{"compound": "MoTaSe2Te2", "space_group": "P3m1", "method": "rev-vdW-DF2", "unit cell volume (6 atoms) [Å³]": 141.7}
{"compound": "Ti5Mo4Al", "space_group": "P4/mmm", "method": "r²SCAN+rVV10", "unit cell volume [Å³]": 157.6, "number of atoms in the cell": 10, "volume per atom [Å³]": 15.76}
{"compound": "KLaTi2O6", "space_group": "I-42m", "method": "HSE06", "unit cell volume [Å³]": 235.0, "number of atoms in the cell": 20}
{"compound": "4H-Ge", "space_group": "P63/mmc", "method": "PET-MAD-S 1.6+D3(BJ) (machine-learned potential)", "unit cell volume [Å³]": 181.4, "number of atoms in the cell": 8}
{"compound": "W3MoS2Te6", "space_group": "Pm", "method": "r²SCAN+D3(BJ)", "unit cell volume [Å³]": 291.6, "number of formula units Z": 1, "volume per atom [Å³]": 24.30}
{"compound": "Ba2NbS2Se2", "space_group": "I4/mmm", "method": "HSE06", "unit cell volume [Å³]": 379.8, "number of atoms in the cell": 14, "volume per atom [Å³]": 27.13}
{"compound": "NbS", "space_group": "P-6m2", "method": "SCAN", "unit cell volume (2 atoms) [Å³]": 31.53, "volume per atom [Å³]": 15.77}
{"compound": "LiAuS", "space_group": "Cmcm", "method": "PBEsol", "unit cell volume [Å³]": 227.4, "number of formula units Z": 4, "volume per atom [Å³]": 18.95}
{"compound": "In3Se3Br", "space_group": "P3m1", "method": "r²SCAN+rVV10", "unit cell volume (7 atoms) [Å³]": 212.7}
{"compound": "Bi2Te3", "space_group": "R-3m", "method": "MACE-MPA-0+D3(BJ) (machine-learned potential)", "unit cell volume (hexagonal axes) [Å³]": 508.2, "number of formula units Z": 3}
{"compound": "WS3", "space_group": "P6/mmm", "method": "GFN1-xTB (tight binding)", "unit cell volume [Å³]": 331.6, "number of formula units Z": 3}
{"compound": "Sr3Ce2HfP6", "space_group": "C2/m", "method": "r²SCAN+rVV10", "unit cell volume [Å³]": 602.4, "number of atoms in the cell": 24}